Calculated properties

crystal	space group	functional	result
ZrAl$_{2}$Er$_{2}$Ba$_{5}$O$_{13}$	P6$_{3}$/mmc	r²SCAN	zz component of the Al electric-field-gradient tensor in its principal axis system -0.039 ×10²¹ V/m²; EFG asymmetry parameter η at the Al site 0.00; size of the Al NMR quadrupolar coupling C$_{Q}$ 0.140 MHz; highest zero-field quadrupole resonance frequency of the Al nuclei 0.042 MHz; zz component of the Zr electric-field-gradient tensor in its principal axis system -3.47 ×10²¹ V/m²; EFG asymmetry parameter η at the Zr site 0.00
nitrochlorobenzene (C$_{6}$H$_{4}$O$_{2}$NCl)	P$\bar{1}$	r²SCAN+rVV10	zz component of the N electric-field-gradient tensor in its principal axis system -8.15 ×10²¹ V/m²; EFG asymmetry parameter η at the N site 0.29; size of the N NMR quadrupolar coupling C$_{Q}$ 4.03 MHz; highest zero-field quadrupole resonance frequency of the N nuclei 3.31 MHz; zz component of the Cl electric-field-gradient tensor in its principal axis system 36.8 ×10²¹ V/m²; EFG asymmetry parameter η at the Cl site 0.21
SbH$_{3}$SO$_{4}$F$_{6}$	P$\bar{1}$	r²SCAN+rVV10	zz component of the Sb electric-field-gradient tensor in its principal axis system 1.33 ×10²¹ V/m²; EFG asymmetry parameter η at the Sb site 0.86; size of the Sb NMR quadrupolar coupling C$_{Q}$ 17.4 MHz; highest zero-field quadrupole resonance frequency of the Sb nuclei 4.72 MHz; zz component of the S electric-field-gradient tensor in its principal axis system -5.23 ×10²¹ V/m²; EFG asymmetry parameter η at the S site 0.39
Cu$_{2}$Ni$_{4}$La$_{3}$	C2/m	r²SCAN	zz component of the Cu electric-field-gradient tensor in its principal axis system 5.42 ×10²¹ V/m²; EFG asymmetry parameter η at the Cu site 0.09; size of the Cu NMR quadrupolar coupling C$_{Q}$ 28.8 MHz; highest zero-field quadrupole resonance frequency of the Cu nuclei 14.4 MHz
Ga$_{2}$AgMg$_{3}$	P4/mmm	r²SCAN	zz component of the Ga electric-field-gradient tensor in its principal axis system -0.74 ×10²¹ V/m²; EFG asymmetry parameter η at the Ga site 0.00; size of the Ga NMR quadrupolar coupling C$_{Q}$ 3.06 MHz; highest zero-field quadrupole resonance frequency of the Ga nuclei 1.53 MHz
MgZnTi2O6	R3	r²SCAN	zz component of the Mg electric-field-gradient tensor in its principal axis system 0.27 ×10²¹ V/m²; EFG asymmetry parameter η at the Mg site 0.00; size of the Mg NMR quadrupolar coupling C$_{Q}$ 1.32 MHz; highest zero-field quadrupole resonance frequency of the Mg nuclei 0.395 MHz; zz component of the Zn electric-field-gradient tensor in its principal axis system 2.33 ×10²¹ V/m²; EFG asymmetry parameter η at the Zn site 0.00
MgSrAsBr	R$\bar{3}$m	r²SCAN+rVV10	zz component of the Sr electric-field-gradient tensor in its principal axis system 0.55 ×10²¹ V/m²; EFG asymmetry parameter η at the Sr site 0.00; size of the Sr NMR quadrupolar coupling C$_{Q}$ 4.07 MHz; highest zero-field quadrupole resonance frequency of the Sr nuclei 0.678 MHz; zz component of the Mg electric-field-gradient tensor in its principal axis system 0.065 ×10²¹ V/m²; EFG asymmetry parameter η at the Mg site 0.00
cesium nickel trichloride (CsNiCl$_{3}$)	P6$_{3}$/mmc	r²SCAN+U+rVV10	zz component of the Cs electric-field-gradient tensor in its principal axis system 4.02 ×10²¹ V/m²; EFG asymmetry parameter η at the Cs site 0.00; size of the Cs NMR quadrupolar coupling C$_{Q}$ 0.334 MHz; highest zero-field quadrupole resonance frequency of the Cs nuclei 0.072 MHz; zz component of the Ni electric-field-gradient tensor in its principal axis system 0.185 ×10²¹ V/m²; EFG asymmetry parameter η at the Ni site 0.01
C12H9CdCl2N3	P-1	r²SCAN+rVV10	zz component of the Cd electric-field-gradient tensor in its principal axis system -4.24 ×10²¹ V/m²; EFG asymmetry parameter η at the Cd site 0.74
MoMnF$_{6}$	R$\bar{3}$	r²SCAN+U	zz component of the Mn electric-field-gradient tensor in its principal axis system -0.79 ×10²¹ V/m²; EFG asymmetry parameter η at the Mn site 0.00; size of the Mn NMR quadrupolar coupling C$_{Q}$ 6.32 MHz; highest zero-field quadrupole resonance frequency of the Mn nuclei 1.90 MHz; zz component of the Mo electric-field-gradient tensor in its principal axis system 17.3 ×10²¹ V/m²; EFG asymmetry parameter η at the Mo site 0.00
AcNaP$_{2}$S$_{6}$	P$\bar{1}$	r²SCAN	zz component of the Na electric-field-gradient tensor in its principal axis system 0.76 ×10²¹ V/m²; EFG asymmetry parameter η at the Na site 0.93; size of the Na NMR quadrupolar coupling C$_{Q}$ 1.90 MHz; highest zero-field quadrupole resonance frequency of the Na nuclei 1.08 MHz; zz component of the Ac electric-field-gradient tensor in its principal axis system 6.44 ×10²¹ V/m²; EFG asymmetry parameter η at the Ac site 0.86
VRbCl$_{5}$	Imm2	r²SCAN+U+rVV10	zz component of the Rb electric-field-gradient tensor in its principal axis system -2.73 ×10²¹ V/m²; EFG asymmetry parameter η at the Rb site 0.62; size of the Rb NMR quadrupolar coupling C$_{Q}$ 8.83 MHz; highest zero-field quadrupole resonance frequency of the Rb nuclei 4.69 MHz; zz component of the V electric-field-gradient tensor in its principal axis system 9.44 ×10²¹ V/m²; EFG asymmetry parameter η at the V site 0.72